First-principles data

orthorhombic Cu$_2$MoO$_4$ (space group Fddd), Zn$_\text{Cu}$ / r2SCAN with HSE06 band edges (remark: further charges may be stable) / (+/-) defect level above the top of the valence band: 1.60 eV / (+/-) defect level below the bottom of the conduction band: 0.94 eV
Ba2ZrPbO6 (space group Fm-3m) / DFT (PBEsol) / lowest q = 0 optical phonon frequency ν$_{opt}$ (minus sign if imaginary): -104.0 cm-1 / mean high-frequency relative permittivity: 5.215 / direction-averaged n(0): 2.284 / birefringence (n$_e$ − n$_o$): 0.000
YScW2N6 (space group C2/c), at 300 K / DFT (r2SCAN) / lattice contribution to the thermal conductivity along a within one grain of size 100 nm: 4.4 W/m·K / intragranular κ$_{lat}$ along the b axis (grain size 100 nm): 3.2 W/m·K / c-axis lattice thermal conductivity of a single 100 nm grain: 6.2 W/m·K
trigonal CsVS$_2$O$_8$ (space group P$\bar{3}$), neutral vanadium on the S site, supercell size: 36 atoms, reference: pure elements / DFT (r2SCAN) (remark: doubtful: it includes the strain energy of another functional's geometry) / formation energy: -3.21 eV
rhombohedral Bi$_3$SbSTe$_5$ (space group R3m) / r2SCAN+D3(BJ) / harmonic mean of the directional hole effective masses: 0.844 mₑ
orthorhombic Y$_4$PdSe$_3$ (space group Cmmm) / DFT (r2SCAN) / number of electrons in occupied 4d states per Y atom: 2.1 / occupied Y 4d band center relative to the Fermi level: -3.03 eV / number of electrons in occupied 4d states per Pd atom: 9.2 / occupied Pd 4d band center relative to the Fermi level: -3.58 eV / number of electrons in occupied 4p states per Se atom: 4.6 / occupied Se 4p band center relative to the Fermi level: -4.82 eV
monoclinic InGaS$_3$ (space group Cc) / DFT (r2SCAN) / median optical excitation energy: 6.230 eV
NbVW4 (space group P4/mmm) / DFT (r2SCAN) / L* value: 79 / CIELAB a*: 1 / CIELAB b* (+ yellow, − blue): 0.00 / chroma C*: 1
Rb3HoAc2Te6 (space group C2/m) / hybrid DFT (HSE06) (remark: 4f levels left out) / theoretical bandgap: 2.37 eV
HfSnO4 (space group Cmmm) / r2SCAN+rVV10, averaged at 300 K / average hole effective mass: 1.81 mₑ
monoclinic ZrO$_2$ (space group P2$_1$/c), nearest-neighbor Si$_\text{Zr}$–Si$_\text{Zr}$ pair / hybrid DFT (HSE06) (remark: a level of Si_Zr–Si_Zr may be missing) / net spin magnetic moment m$_s$ at defect charge +1: 1 μ_B / net spin magnetic moment m$_s$ at defect charge 0: 0 μ_B
orthorhombic IOF$_3$ (space group P2$_1$2$_1$2$_1$) / DFT (r2SCAN) (remark: signs depend on the cell's orientation) / second harmonic generation (SHG) coefficient d$_{14}$: 0.34 pm/V
rhombohedral KNdTe$_2$ (space group R$\bar{3}$m), conduction electrons / r2SCAN + SOC / Seebeck coefficient α for a doping density of 1e+18/cm³ at 600 K: -620 μV K⁻¹ / Seebeck coefficient α for a doping density of 1e+19/cm³ at 600 K: -422 μV K⁻¹ / Seebeck coefficient α for a doping density of 1e+20/cm³ at 600 K: -231 μV K⁻¹ / Seebeck coefficient α for a doping density of 1e+21/cm³ at 600 K: -83 μV K⁻¹
triclinic V$_4$O$_7$ (space group P$\bar{1}$) / DFT (PBEsol) / formation energy: -2.41 eV/atom [measured: formation enthalpy -631 kcal/mol (298 K)]
rhombohedral Rb$_2$PaU$_3$O$_{12}$ (space group R$\bar{3}$m) / hybrid DFT (HSE06) / theoretical lowest direct bandgap: 1.82 eV
tetragonal Ce$_2$Pt$_2$Pb (space group P4/mbm) / DFT (r2SCAN) / maximum ρλ over the transport axes: 24.2 ×10⁻¹⁶ Ω m²